Simulation summary

When Cd3S2Se (P3m1) is calculated with Stillinger-Weber (force field), the conventional cell volume (Z = 2) is 309.1 Å³.
We ran DFT-r2SCAN on Sr3V2MoGe3 (Pmm2) and found that its conventional cell volume is 1749 Å³ and its number of formula units Z is 8.